First-principles data

* KCuWS₄ [I4̄, tetragonal]: DFT-r2SCAN cell volume V (Z = 2) 354.2 Å³, volume per atom 25.30 Å³
* PtNiSi₂ [Pmn2₁, orthorhombic]: DFT-PBE cell volume V (8 atoms) 111.1 Å³, volume per atom 13.88 Å³